First-principles data

Task: estimate the DFT (r2SCAN) result for Ga substituting for Al in α-aluminum(III) oxide in R-3c, #167 (remark: some electrons of Ga_Al(-2) may be the host's own).
Answer: transition level above valence band (0/-2) 6.73 eV